DFT results

indium gallium telluride (InGaTe<sub>5</sub>) (I-4) by r2SCAN+rVV10 -> magnetic moment 0.00 μB/formula unit
InSb<sub>3</sub>O<sub>6</sub> (I-42m) by r2SCAN+rVV10 -> magnetic moment 0.00 μB per formula unit
intermetallic Y<sub>2</sub>ReTc<sub>3</sub> (P6<sub>3</sub>/mmc) by DFT (r2SCAN) -> net magnetic moment 0.00 μB per formula unit
AlRuF6 (R-3) by DFT (r2SCAN) -> total spin moment 1.00 μB/formula unit
Cr<sub>2</sub>GeTe<sub>3</sub> (P6<sub>3</sub>/mmc) by r2SCAN+rVV10 -> magnetic moment 8.00 μB per formula unit
TlSe-type TlInTe2 (I4/mcm) by HSE06+D3 -> magnetic moment 0.00 μB per formula unit
titanium tin oxide (TiSn<sub>2</sub>O<sub>4</sub>) (P4<sub>2</sub>/mbc) by DFT (r2SCAN) -> net magnetisation per formula unit 0.00 μ_B
B2 TiCo (Pm-3m) by r2SCAN+D3 -> total magnetic moment 0.89 μB per formula unit